Computed values

RbSb(SO₄)₂ [R32] by DFT (r2SCAN) → formation energy -1.6 eV/atom
OsGe₂ (osmium digermanide) [C2/m] by hybrid DFT (HSE06) → formation energy -0.2 eV/atom
Na₃CeNp₂S₆ [C2/m] by DFT (r2SCAN) → formation energy -2.0 eV/atom
TlAg2AsSe4 [I222] by r2SCAN+rVV10 → formation energy -0.2 eV/atom
HfZrFeNi [F-43m] by DFT (r2SCAN) → formation energy -0.2 eV/atom
GaMo₃O₆ [R-3] by DFT (r2SCAN) → formation energy -1.9 eV/atom
RuRhGa₂ [P4/mmm] by DFT-LDA → formation energy -0.6 eV/atom
Cs₂Tl₃Cl₅ [C2/m] by r2SCAN+rVV10 → formation energy -1.6 eV/atom